Simulation summary

[DFT-PBEsol] AgCrLiO₄ (I-4, no. 82), +3.6% strain along [001], no Poisson relaxation: median ħω of optical transitions = 4.276 eV, energy relative to the unstrained structure = 3.096 meV per atom, applied uniaxial stress (σ > 0 for tension) = 2.264 GPa
[LAK] AsB₄BiSb₂ (Amm2, no. 38), (001) plane strained biaxially by +0.8%: median ħω of optical transitions = 5.121 eV